{"formula": "In2GeS", "sg": "I-42d", "xc": "HSE06 with spin-orbit coupling where it matters, at 300 K", "HSE06 hole DOS mass [m0]": 1.90}